* Ca₂NbN₃ (C2/c, No. 15), -1% biaxial strain in the (010) plane: B1WC calculated smallest direct gap 3.527 eV
* DyCo6Ge6 (P6/mmm): r2SCAN meta-GGA mean Bader basin volume (Dy) 14.3 Å³, mean Bader basin volume (Co) 11.5 Å³, mean Bader basin volume (Ge) 14.9 Å³
* Pt2CuAl (Pmmm): MS-B86bl volume 13.6 Å³/atom
* (101̄) GeTeSe surface (P2₁/m, No. 11): r2SCAN+rVV10 work function 4.65 eV